Computed values

| crystal | space group | theory | result |
|---|---|---|---|
| orthorhombic ZrPbO3 | Amm2, no. 38 | CHGNet 0.3.0 (machine-learned potential) | unit cell volume 153.1 Å³; number of formula units Z 2 |
| hexagonal Al2FeZr6 | P-62m, no. 189 | DFT (r2SCAN) | unit cell volume (9 atoms) 182.5 Å³; volume per atom 20.28 Å³ |
| chalcopyrite SnZnAs2 | - | DFT (r2SCAN) | unit cell volume 404.6 Å³; number of atoms in the cell 16; volume per atom 25.29 Å³ |
| trigonal SnNiSb2S6 | P-31m, no. 162 | r²SCAN+rVV10 | unit cell volume 220.2 Å³; number of formula units Z 1 |